Simulation summary

## Ti3Ru5Al2 intermetallic (P4/mmm)
PBEsol results
cell volume V: 137.5 Å³
number of formula units Z: 1

## Nb2V3Cr intermetallic (Cmmm)
PBEsol results
cell volume V (Z = 2): 170.6 Å³

## Al5N2P3 (R3m)
HSE06 results
cell volume V (hexagonal axes, 30 atoms): 482.3 Å³
volume per atom: 16.08 Å³

## strontium copper germanide SrCuGe (P63/mmc)
HSE06 results
cell volume V (Z = 2): 143.1 Å³
volume per atom: 23.85 Å³

## ScYN2 (P4/mmm)
PET-MAD-S 1.6 (machine-learned potential) results
cell volume V (4 atoms): 52.58 Å³
volume per atom: 13.15 Å³

## In5NP4 (R3m)
GFN1-xTB (tight binding) results
cell volume V (hexagonal axes, Z = 3): 744.3 Å³

## Ge4WPbO8 (P2/m)
PBEsol results
cell volume V: 222.1 Å³
number of formula units Z: 1

## In4PAs2Sb (P-4m2)
r2SCAN results
cell volume V (8 atoms): 234.8 Å³

## ruthenium palladium cobalt silicide RuPd4CoSi3 (Amm2)
r2SCAN results
cell volume V (Z = 2): 242.9 Å³

## Bi4Si3Se12 (I-43d)
r2SCAN+rVV10 results
cell volume V: 2152 Å³
number of atoms in the cell: 76

## hexagonal WSi2
PBEsol results
cell volume V (9 atoms): 119.7 Å³

## kesterite SnZnAgCuS4
r2SCAN0 results
cell volume V (Z = 2): 341.1 Å³